Calculated properties

HfCoSi in No. 62, (0 0 1) facet, t_film = 7.0 Å by PBEsol+DMFT → electronic specific heat coefficient 9.432 mJ/(mol K²)
D019 Fe3Sn in P63/mmc by PBEsol+DMFT → electronic specific heat coefficient 187.56 mJ/(mol K²)
VRuCoPt in No. 47 by PBEsol+DMFT → electronic specific heat coefficient 7.580 mJ/(mol K²)
Pt5Ni4Au in No. 123 by PBEsol+DMFT → electronic specific heat coefficient 64.70 mJ/(mol K²)